r²SCAN+D3(BJ) predicts that Al₄AsP₃ [P3m1] has a volume of the unit cell of 167.2 Å³ and a number of formula units Z of 1. PET-MAD-S 1.6 (machine-learned potential) predicts that Rh₄AuMg₃ [I4/mmm] has a volume of the unit cell (32 atoms) of 476.3 Å³. DFT-PBE gives CsGeBrCl2 [Cm] a volume of the unit cell of 352.2 Å³ and a number of formula units Z of 2. DFT-PBEsol gives Ba₆SnGeO₂ [Fm-3m] a volume of the unit cell of 1244 Å³ and a number of formula units Z of 4. DFT-PBEsol predicts that CaPtO₃ [P6₃mc] has a volume of the unit cell (10 atoms) of 140.9 Å³ and a volume per atom of 14.09 Å³. MACE-MPA-0 (machine-learned potential) predicts that Cs₄Ac₃YTe₈ [C2/m] has a volume of the unit cell of 1448 Å³ and a number of formula units Z of 2. DFT-PBEsol gives HfZrO4 [Pmn21] a volume of the unit cell (12 atoms) of 117.7 Å³ and a volume per atom of 9.811 Å³. DFT-PBEsol gives AgCoCuBi [P3m1] a volume of the unit cell of 69.86 Å³ and a number of formula units Z of 1.